We ran PET-MAD (a learned potential that was trained on r2SCAN), at its own relaxed structure and not DFT's on monoclinic lithium zirconate and found that its unit-cell volume (24 atoms) is 243.4 Å³.
We ran TM on scandium aluminum oxide (Sc3AlO) in Cmmm and found that its unit-cell volume is 339.0 Å³, its number of formula units Z is 4 and its volume per atom is 16.95 Å³.
We ran r²SCAN on CdGaAsS in R3m and found that its unit-cell volume (hexagonal axes) is 287.0 Å³ and its number of formula units Z is 3.
We ran GGA-PBEsol on ZrPt6Cu intermetallic in P4/mmm and found that its unit-cell volume is 120.5 Å³ and its number of formula units Z is 1.
When strontium cadmium nickel oxide (SrCdNi6O8) in Pm-3 is calculated with r²SCAN, the unit-cell volume (Z = 1) is 164.1 Å³.
We ran GGA-PBE on Mg4PdZn in C2/m and found that its unit-cell volume is 224.3 Å³ and its number of atoms in the cell is 12.
We ran r2SCAN+D3(BJ) on Ti4S2Se5Te in P3m1 and found that its unit-cell volume is 260.9 Å³ and its number of atoms in the cell is 12.
When hafnium tungsten vanadium carbide (Hf2W3VC6) in P3m1 is calculated with PET-OMAD-S (machine-learned potential), the unit-cell volume is 127.1 Å³ and the number of atoms in the cell is 12.